First-principles data

formula & space group & case & functional & remark & result \\
\hline
rhombohedral Be$_3$Cd$_2$Zn$_2$Te$_7$ & No. 160 & - & optB86b-vdW & - & energy of formation -0.3 eV per atom \\
AlSn/a-HfO$_2$ & - & - & r2SCAN with HSE06 band edges & a learned potential made the glass; doubtful & hole barrier 4.287 eV \\
monoclinic LaNiGa(100) surface & No. 14 & top layer La, then Ga & r²SCAN & - & tensile surface stress averaged over directions 1.6 N/m \\
rhombohedral In$_5$N$_3$P$_2$ & No. 160 & - & HISS & - & calculated band gap 0.0 eV \\
orthorhombic CuP$_4$Se$_4$I & No. 64 & - & r2SCAN+rVV10 shifted to the HSE06 gap & - & refractive index at long wavelengths 2.58; electronic permittivity 6.67; refractive index at 589 nm 2.82; birefringence at long wavelengths 0.299; birefringence at 589 nm 0.381; onset of direct absorption at 1 per μm 2.67 eV \\
trigonal Ba$_2$Pd$_{12}$P$_7$ & No. 147 & - & r²SCAN & - & resistivity times mean free path along worst axis 29.6 ×10⁻¹⁶ Ω m² \\
cotunnite HfO$_2$ & - & substitutional N impurity at the O site, 4c position, (x, y, z) = (0.48, 0.25, 0.84) & r2SCAN with HSE06 band edges & further charges may be stable & zero phonon line (electron capture at charge 0) 3.14 eV; relaxation energy (electron capture at charge 0) 1.26 eV; mean phonon energy (electron capture at charge 0) 52 meV; lower bound on the Huang Rhys factor (electron capture at charge 0) 24.5; classical barrier to nonradiative capture (electron capture at charge 0) 0.70 eV; emission peak if radiative (electron capture at charge 0) 1.88 eV \\
glassy Ni$_{48}$Zr$_{27}$P$_{25}$ & - & - & r²SCAN & a learned potential made the glass; this method failed its lab check & total thermal conductivity (100 K) 1.52 W/(m K); total thermal conductivity (150 K) 2.12 W/(m K); total thermal conductivity (200 K) 2.66 W/(m K); total thermal conductivity (250 K) 3.18 W/(m K); total thermal conductivity (400 K) 4.73 W/(m K); total thermal conductivity (500 K) 5.78 W/(m K) \\
rhombohedral Ag$_2$HfI$_6$ & No. 148 & - & r2SCAN+D3(BJ) & - & lowest optical phonon at the zone centre (negative if imaginary) 19.29 cm⁻¹ \\
monoclinic ScSeF & No. 12 & lattice fixed to that of InSeF & HSE06+D3(BJ) & - & lowest optical phonon at the zone centre (negative if imaginary) 80.59 cm⁻¹ \\
2H-SnS$_2$ & No. 164 & substitutional N impurity at the S site & r2SCAN+rVV10 with HSE06 band edges & further charges may be stable & transition level above valence band (0/-1) 1.35 eV; transition level below conduction band (0/-1) 0.96 eV \\
monoclinic Y$_3$ScAl$_4$O$_{12}$ & No. 6 & - & SevenNet-0 (machine-learned potential) & - & volume 10 Å³ per atom \\